Simulation summary

| formula | space group | case | functional | average DOS within approximately ±0.2 eV of the Fermi level [states/eV per atom] | average v_F [10⁵ m/s] |
|---|---|---|---|---|---|
| Ca2N | R-3m | +0.75% biaxial strain in the (0001) plane | PBE+D3(BJ) | 0.304 | 4.546 |